Calculated properties

A dilute Ga dopant in monoclinic ordered NiGe0.75Si0.25 (P21/m) was studied in r2SCAN meta-GGA (remark: it replaces Si), where its heat of solution at saturation equals -0.08 eV and its change of volume equals 1.8 Å³ per solute atom.
A dilute Hf dopant in cubic W7Ti (Im-3m) was studied in r2SCAN meta-GGA (remark: it replaces Ti), where its heat of solution at saturation equals 0.74 eV and its change of volume equals 4.0 Å³ per solute atom.
Within r2SCAN meta-GGA, a dilute Ag dopant in cubic Ir3La3O11 (Pn-3) (remark: it replaces La) is found to have a heat of solution at saturation of 1.64 eV and a change of volume of -3.6 Å³ per solute atom.
Within r2SCAN meta-GGA, a dilute Hf dopant in tetragonal Ni2SrP2 (I4/mmm) (remark: it replaces Ni) is found to have a heat of solution at saturation of 1.57 eV and a change of volume of 11.2 Å³ per solute atom.
Within r2SCAN meta-GGA, a dilute Ta dopant in NaCl-type erbium monophosphide (remark: it replaces Er) is found to have a heat of solution at saturation of 1.01 eV and a change of volume of -18.3 Å³ per solute atom.
Within r²SCAN+rVV10, a dilute Al dopant in hexagonal Nb3Te4 (P63/m) (remark: it replaces Nb) is found to have a heat of solution at saturation of 1.65 eV and a change of volume of 10.3 Å³ per solute atom.
A dilute Te dopant in cubic Ti8ON7 (Fm-3m) was studied in r2SCAN meta-GGA (remark: it replaces O), where its heat of solution at saturation equals 7.80 eV and its change of volume equals 21.4 Å³ per solute atom.
A dilute Y dopant in hexagonal Sn2Zn3PtNi (P63/mmc) was studied in r2SCAN meta-GGA (remark: it replaces Sn), where its heat of solution at saturation equals 1.08 eV and its change of volume equals 6.3 Å³ per solute atom.
A dilute Zn dopant in D8m pentamolybdenum trisilicide was studied in r2SCAN meta-GGA (remark: it replaces Si), where its heat of solution at saturation equals 0.39 eV and its change of volume equals 1.9 Å³ per solute atom.
A dilute Al dopant in L10 PdMn (P4/mmm) was studied in r2SCAN meta-GGA (remark: it replaces Mn), where its heat of solution at saturation equals 0.40 eV and its change of volume equals -0.5 Å³ per solute atom.
A dilute Y dopant in ε-SnAg3 (Pmmn) was studied in r2SCAN meta-GGA (remark: it replaces Ag), where its heat of solution at saturation equals 0.99 eV and its change of volume equals 13.9 Å³ per solute atom.
Within r2SCAN meta-GGA, a dilute Si dopant in hexagonal Al3Hf3C5 (P63/mmc) (remark: it replaces Al) is found to have a heat of solution at saturation of 0.63 eV and a change of volume of -2.2 Å³ per solute atom.